r2SCAN+rVV10 predicts that orthorhombic AgC$_6$F$_5$ [#63] has a bulk modulus of 20 GPa.

r2SCAN shifted to the HSE06 gap gives double perovskite UZnSr$_2$O$_6$ a refractive index at 589 nm at 12° to the c axis of 2.05, a refractive index at 589 nm for light polarized along b of 2.05 and an index of refraction at 23° to the a-axis for a wavelength of 589 nm of 2.06.

r2SCAN+U predicts that monoclinic Ce$_4$CBr$_4$Cl [#12] has a magnetic moment of 0.06 μB per atom.

r2SCAN meta-GGA predicts that tetragonal OsU$_2$C$_2$ [#139] has an elastic shear modulus of 60.2 GPa, a Young's modulus of elasticity of 163 GPa, a Poisson's ratio ν of 0.36, a ρ$_{calc}$ of 15.2 g/cc, a bulk modulus of 189 GPa and a universal elastic anisotropy index of 1.7.

r2SCAN meta-GGA gives monoclinic HfO$_2$ [#12] a VB1–VB2 splitting of 0.01 eV.

G0W0 from HSE06 gives tetragonal SnIn$_2$Se [#122] (start: HSE06) a smallest direct quasiparticle gap from G0W0 on top of HSE06 of 0.26 eV and a minimum direct gap minus fundamental gap (G0W0 on HSE06) of 0.00 eV.

r2SCAN meta-GGA gives cubic GaCuRh$_2$ [#225] a mean density of states in a window of roughly ±0.2 eV centred on E$_F$ of 0.925 states/eV per atom and a mean Fermi speed of 3.770 10⁵ m/s.

r2SCAN with HSE06 band edges gives interstitial Be in orthorhombic Be$_2$ZnS$_3$ [#43] (in the growth that favours it most) a midgap formation energy of 2.70 eV.

r2SCAN meta-GGA gives the (102) surface of triclinic Pt$_2$Ni$_3$ [#2] an electron work function of 5.03 eV.

the study of adsorption in HSE06 (starting from r2SCAN's structures) gives the (11$\bar{1}$) surface of monoclinic BeP$_2$ [#15] an energy of oxygen adsorption with the Heyd–Scuseria–Ernzerhof (HSE06) functional of -0.24 eV, an energy of sulfur adsorption with the Heyd–Scuseria–Ernzerhof (HSE06) functional of -0.02 eV and a HSE06 adsorption energy difference ΔE_O* − ΔE_S* of -0.22 eV.

r2SCAN meta-GGA gives orthorhombic Fe$_2$B$_7$ [#55] an absorption cross section per unit volume of a small sphere in water from 400 to 700 nm of 13 μm²/μm³ and an absorption cross section per unit volume of a small sphere in water from 700 to 1350 nm of 4.8 μm²/μm³.

r2SCAN meta-GGA gives hexagonal Zr$_2$Sc [#194] an E$_{form}$ of 0.05 eV/atom.

HSE06 hybrid DFT predicts that rutile SnO$_2$ [#136] (+0.75% shear strain between [110] and [001]) has an elastic strain energy of 0.210 meV atom⁻¹ and a shear stress σ$_s$ of 0.755 GPa.

r2SCAN shifted to the HSE06 gap predicts that orthorhombic ScY$_2$N$_3$ [#71] has a refractive index n$_a$ at 589 nm of 3.13, a refractive index at 589 nm for light polarized along b of 3.22 and a refractive index n$_c$ at 589 nm of 3.16.

r2SCAN meta-GGA gives Ti3Pd2Cu2As4 [Pm] a Ti 3d orbital occupancy per atom of 2.9, a DOS-weighted average of E − E$_F$ over occupied Ti 3d states of -2.25 eV, a Pd 4d orbital occupancy per atom of 9.2, a DOS-weighted average of E − E$_F$ over occupied Pd 4d states of -3.85 eV, a Cu 3d orbital occupancy per atom of 9.7 and a DOS-weighted average of E − E$_F$ over occupied Cu 3d states of -3.86 eV.

optB88-vdW gives triclinic C$_2$H$_6$N$_{10}$S$_2$ [#2] (-1% biaxial strain in the (001) plane) a calculated minimum vertical band gap of 2.344 eV.

r2SCAN meta-GGA predicts that orthorhombic MoScB$_4$ [#71] has a L* of 77, a CIELAB a* of -3, a CIE b* of 6 and a chroma C* of 6.

r2SCAN meta-GGA gives orthorhombic GaCr$_2$V [#40] a bulk modulus of 104 GPa.

r2SCAN+rVV10 gives monoclinic Sn$_3$Na$_2$Br$_8$ [#12] a first-neighbor distance r(Sn–Br) of 2.86 Å and a first-neighbor distance r(Na–Br) of 2.88 Å.

r2SCAN meta-GGA gives hexagonal GaMoVC [#187] an atomic volume of 12.5 Å³ per atom.

r2SCAN+SOC predicts that holes in the valence band of rhombohedral TbTlSe$_2$ [#166] has a (S²σ/τ)_max at T = 300 K of 2.3 ×10¹⁰ W/(m K² s), a (S²σ/τ)_max at T = 600 K of 6.5 ×10¹⁰ W/(m K² s) and a (S²σ/τ)_max at T = 900 K of 12 ×10¹⁰ W/(m K² s).

HSE06 hybrid DFT gives the (01$\bar{1}$2) surface of rhombohedral BaZr$_4$P$_6$O$_{24}$ [#148] (top layer P, then O, from the bulk band edges) a surface EA of 1.75 eV.

r2SCAN+rVV10 predicts that tetragonal CdBaCl$_4$ [#125] has a hole effective mass in the ab plane of 9.8 m_e and a m*$_h$,∥c of 4.6 m_e.

DFT (PBEsol) predicts that orthorhombic SnNi$_2$Co$_2$U [#44] (remark: doubtful: the average over energy may be far from the value at the Fermi level itself, and can even change the other way) has a mean density of states in a window of roughly ±0.2 eV centred on E$_F$ of 1.177 states/eV per atom.

HSE06+BSE predicts that trigonal MoF$_6$ [#162] (on the lattice of ReF6) has a binding energy of the lowest Q = 0 exciton of 3.825 eV and a spectral position of the lowest-energy bright exciton of 2.697 eV.

HSEsol predicts that tetragonal LaAsO$_4$ [#141] (-3% biaxial strain in the (001) plane) has a calculated minimum vertical band gap of 6.119 eV.

r2SCAN meta-GGA predicts that the (100) surface of cubic Co$_2$FeMn [#225] has a specific surface energy of 2.60 J/m2.

DFT (PBEsol) gives tetragonal AuPtPd$_2$ [#123] a lowest Γ-point phonon frequency excluding acoustic modes (imaginary reported as negative) of 76.12 cm⁻¹.

r2SCAN meta-GGA predicts that orthorhombic NiGd$_3$ [#62] has an elastic shear modulus of 21.3 GPa, a Young's modulus of elasticity of 55.3 GPa, a Poisson's ratio ν of 0.30, a ρ$_{calc}$ of 8.07 g/cc, a bulk modulus of 45.3 GPa and a universal elastic anisotropy index of 0.11.

AM05 predicts that orthorhombic AuAg$_3$V [#63] (remark: not the ground state; doubtful) has a mean density of states in a window of roughly ±0.4 eV centred on E$_F$ of 0.742 states/eV per atom.

DFT-LDA gives B2 AlCo [#221] an elastic tensor component C$_{33}$ of 349 GPa, an elastic tensor component C$_{44}$ of 159 GPa and an elastic tensor component C$_{66}$ of 159 GPa.

PET-OMAD-S (machine-learned potential) predicts that hexagonal Pt$_3$B [#182] has a lowest Γ-point phonon frequency excluding acoustic modes (imaginary reported as negative) of 40.62 cm⁻¹.